Calculations on Zr2CoPt9 (space group P4/mmm) with r²SCAN yield an E_above_hull of 7 meV/atom, a cohesive energy (E_coh) of 6.39 eV/atom, a DOS at the Fermi level of 0.59 per eV per atom, a γ_bare of 16.7 mJ/(mol K²), a crystal density of 17.59 g/cm³ and a DFT+SOC formation energy of -0.756 eV/atom.